DFT (r2SCAN) predicts that BaAgIn6 (space group P4/mmm) has a unit-cell volume (8 atoms) of 222.3 Å³.
DFT (r2SCAN) predicts that Ca6FeN5 (space group R3c) has a volume of the conventional unit cell (hexagonal axes, Z = 6) of 1253 Å³ and a volume per atom of 17.40 Å³.
DFT (r2SCAN) predicts that CaScB4 (space group P6/mmm) has a volume of the unit cell (6 atoms) of 66.48 Å³ and a volume per atom of 11.08 Å³.
DFT (PBEsol) predicts that Ni3Sb4 (space group C2/m) has a cell volume of 255.1 Å³, a number of atoms in the cell of 14 and a volume per atom of 18.22 Å³.
DFT (PBEsol) gives V3Rh (space group Pm-3n) a unit cell volume of 105.0 Å³ and a number of atoms in the cell of 8.
SevenNet-0 (machine-learned potential) gives YPtNi3Pd (space group Imma) a unit cell volume of 369.9 Å³ and a number of atoms in the cell of 24.
LAK gives Ba2MgSe2I2 (space group I4/mmm) a unit-cell volume (Z = 2) of 499.9 Å³ and a volume per atom of 35.71 Å³.
MACE-MPA-0 (machine-learned potential) predicts that zinc-blende gallium antimonide (space group F-43m) has a cell volume (Z = 4) of 238.7 Å³.
hybrid DFT (HSE06) gives Mg4TiGe3O12 (space group P1) a unit cell volume (20 atoms) of 221.4 Å³.
DFT (r2SCAN) predicts that RbFeZrS3 (space group Cmcm) has a volume of the conventional unit cell (24 atoms) of 551.8 Å³.
DFT (r2SCAN) gives YCu3Se3 (space group R-3) a unit cell volume (hexagonal axes) of 829.1 Å³, a number of formula units Z of 6 and a volume per atom of 19.74 Å³.
HSE06+D3 gives Na2Te (space group P63/mmc) a unit cell volume (6 atoms) of 178.4 Å³.